Calculated properties

[GGA-PBE] YRhPtSi2 [P4/nmm, #129]: net magnetisation = 0.00 μB per formula unit
[r2SCAN meta-GGA] TcSi2 [I4/mmm, #139]: net moment = 0.00 μB/formula unit
[r2SCAN+rVV10] NbCo2 [P4/mmm, #123] (remark: the magnetic order is undecided): magnetic moment per formula unit = 2.9 μB
[r2SCAN+rVV10] K4GeSe4 [P-43n]: net magnetic moment = 0.00 μB per formula unit